At the DFT-r2SCAN level, Al2In3N2Sb3 in R3m, No. 160 shows a cell volume (hexagonal axes, Z = 3) of 729.5 Å³.
According to DFT-r2SCAN, CuS in Fm-3m has a unit-cell volume of 114.7 Å³ and a number of atoms in the cell of 8.
At the DFT (LDA) level, GaZn2AgBa in Imm2, No. 44 shows a unit-cell volume (10 atoms) of 208.3 Å³.
According to r2SCANh, LiBaTaSe4 in P2/m has a unit cell volume of 197.2 Å³ and a number of formula units Z of 1.